r2SCAN gives the (310) surface of Mo2Be (space group I4/mcm) a vacuum work function of 4.43 eV.